DFT results

orthorhombic CaMg6Al in Amm2, no. 38 by r2SCAN meta-GGA -> optical reflectivity R at 450 nm 82 %, optical reflectivity R at 550 nm 81 %, optical reflectivity R at 633 nm 82 %, optical reflectivity R at 650 nm 82 %
orthorhombic Y4BTe3 in Cmmm, no. 65 by r2SCAN+rVV10 -> ΔE_f -1.3 eV atom⁻¹
Ni5Ge3 (110) (C2) on a HZO (101) (P-1) [baddeleyite (-101)] substrate by r2SCAN+rVV10 (remark: this method failed a lab check: work of separation) -> W_sep 1.40 J/m2
Ta4CoP in I422 by r2SCAN meta-GGA -> tantalum electric field gradient (V_zz) -20.3 ×10²¹ V/m², EFG asymmetry parameter η at the Ta site 0.88, magnitude of e²qQ/h at the Ta site 1556 MHz, highest NQR transition frequency for Ta 306 MHz, cobalt electric field gradient (V_zz) 7.28 ×10²¹ V/m², EFG asymmetry parameter η at the Co site 0.00
hexagonal Zr3PtAu2Al3 in P-62m, no. 189 by r2SCAN meta-GGA -> product of resistivity and electron mean free path along the least favourable axis 43.0 ×10⁻¹⁶ Ω m²
m-ZrO2, Hf_Zr-Y_Zr associate by PBE0 -> (0/+) CTL above the VBM 0.68 eV, (-/0) CTL above the VBM 0.86 eV
cubic Ti3VCrMnC in F-43m, no. 216 by r2SCAN meta-GGA -> calculated density 5.42 g/cm^3, formation energy ΔE_cp relative to the most competing phases 74 meV/atom, cohesive energy 5.03 eV atom⁻¹, electronic density of states at the Fermi level N(E_F) 0.57 per eV per atom
hexagonal SrNiO3 in P63/mmc, no. 194, +3% uniaxial strain along [1-100] by r2SCAN meta-GGA (remark: doubtful) -> electron effective mass 1.47 m_0
iron-cobalt-tantalum-boron metallic glass (55 at.% Fe, 20 at.% Co, 5 at.% Ta and 20 at.% B) by r2SCAN meta-GGA (remark: a learned potential made the glass) -> specific heat capacity in the harmonic approximation at 500 K 0.435 J/(g K), specific heat capacity in the harmonic approximation at 600 K 0.442 J/(g K)
hexagonal YPt6B2 in P6/mmm, no. 191 by r2SCAN meta-GGA -> yttrium electric field gradient (V_zz) 9.98 ×10²¹ V/m², EFG asymmetry parameter η at the Y site 0.00, EFG asymmetry parameter η at the B site 0.00
Rb2NaI3 in Immm by r2SCAN+rVV10 -> electron effective mass 0.34 m_0
orthorhombic FeS2, V_S by r2SCAN with HSE06 band edges -> zero-phonon energy for hole capture at a centre of charge -1 1.23 eV, lattice relaxation energy for hole capture by the -1 charge state 0.07 eV, peak emission energy E_em for hole capture at charge -1 (if radiative) 1.17 eV, free-to-bound emission linewidth at 300 K (hole capture in charge state -1) 0.14 eV
olivine-type CaYGaO4 in Pnma, no. 62 by r2SCAN meta-GGA -> specific isochoric heat capacity c_v at T = 298 K 0.523 J/(g K)
(110) tetragonal Y5Pd4In surface in P4/mmm, no. 123, 7.4 Å film by r2SCAN+SOC -> calculated energy gap 0.0 eV
MgCdSn2P2As2 in P1, +3% uniaxial strain along [100] by r2SCAN meta-GGA -> minimum optical phonon frequency ω_min at the Γ point (imaginary modes negative) 62.02 cm⁻¹
monoclinic LaLuCu2O5 in Cm, no. 8, +3.6% uniaxial strain along [010], other dimensions held by r2SCAN meta-GGA -> average nearest-neighbor distance ⟨d_NN⟩ 2.016 angstrom, min. Lu–1NN distance 2.220 angstrom, largest Lu–ligand distance in the first coordination shell 2.740 angstrom
trigonal CsPuMo2O8 in P-3m1, no. 164 by r2SCAN meta-GGA -> average volume per atom 22 Å³ per atom
tetragonal Mn2Rh4GaAl in P4/mmm, no. 123 by r2SCAN meta-GGA -> average volume per atom 14 Å³ per atom
hexagonal Rb3TaF8 in P63mc, no. 186 by r2SCAN meta-GGA -> energy above hull (E_hull) 0.0 meV/atom, cohesive energy 4.82 eV atom⁻¹, calculated density 4.72 g/cm^3, SOC-corrected formation energy -3.380 eV atom⁻¹
orthorhombic C6H5I2N in P212121, no. 19, +2% biaxial strain in the (010) plane, other dimensions held by HSEsol+SOC -> calculated energy gap 3.7 eV
La3BO3N2 in Pnma, (100) surface, ending in O over O and O, from the bulk band edges by HSE06 hybrid DFT -> conduction band minimum below the vacuum level 2.8 eV
CoAlF5 in Immm by MACE-MPA-0 (machine-learned potential) (remark: without LO-TO splitting) -> highest Γ-point phonon frequency 693 cm⁻¹
B19 VPt by DFT (PBEsol) -> λ_ep 0.456, electronic MFP λ_e (T = 300 K) 5.054 nm
RhPt4Al5 in P4/m by PET-MAD-S 1.6 (machine-learned potential) -> minimum optical phonon frequency ω_min at the Γ point (imaginary modes negative) 34.01 cm⁻¹
triclinic C7H7NO3S in P-1, no. 2 by r2SCAN+rVV10 -> electron density-of-states effective mass 6.6 m_0, effective DOS N_c (T = 300 K) 4.3e+20 cm⁻³, energy of the next conduction band above the lowest one 0.01 eV, effective hole mass 5.3 m_0, valence-band density-of-states effective mass 7.2 m_0, effective density of states for holes at T = 300 K 4.9e+20 cm⁻³
NiIrB in Fdd2 by r2SCAN + SOC -> Ni orbital moment for magnetization along the c axis 0.019 Bohr magnetons
infinite-layer LaNiO2 by r2SCAN+U -> plasma energy ħω_p 1.16 eV, RMS Fermi velocity 2.32 ×10⁵ m/s, product of resistivity and mean free path 97.7 ×10⁻¹⁶ Ω m², minimum unscreened plasma frequency 0.54 eV, plasma frequency along the direction where it is highest 1.85 eV, figure of merit ρλ along the optimal transport axis 37.1 ×10⁻¹⁶ Ω m²
tetragonal CaMg2Au2 in I4/mmm, no. 139 by r2SCAN+rVV10 -> average volume per atom 22 Å³ per atom
Ca3Rh in P63/m by r2SCAN meta-GGA (remark: metallic, and in good metals electrons carry most of the heat) -> Pugh's ductility index (B/G) 1.99, longitudinal wave velocity 3.83 km/s, transverse speed of sound 2.10 km/s, average sound speed v_avg 2.34 km/s, Debye temperature θ_D 224 K, minimum lattice contribution to the thermal conductivity 0.46 W/(m K)
RbTaO3 in Pm-3m by DFT (PBEsol) (remark: doubtful: two programs disagree under PBEsol) -> minimum optical phonon frequency ω_min at the Γ point (imaginary modes negative) -74.56 cm⁻¹
U2Ge3Si3 in Pmmm by r2SCAN meta-GGA -> bulk modulus 99 GPa
orthorhombic Nb5Ga13 in Cmmm, no. 65 by HSE06 + SOC -> S (undoped, 300 K) 9 μV/K, S (undoped, 600 K) 18 μV/K, S (undoped, 900 K) 27 μV/K